{"compound": "monoclinic Co4Ni3Al", "space_group": "P2/m", "method": "MACE-MPA-0 (machine-learned potential)", "unit cell volume (8 atoms) [Å³]": 89.40}
{"compound": "Ti8Ni", "space_group": "I4/mmm", "method": "r2SCAN+rVV10", "volume of the conventional unit cell [Å³]": 288.4, "number of formula units Z": 2}